Formula; Method; Remark; E_c(CaF2) − E_v(Si) [eV]
Si(111) channel with an epitaxial CaF2 dielectric; r2SCAN with dielectric-dependent hybrid r2SCAN band edges; "doubtful; this method failed its lab check"; 3.35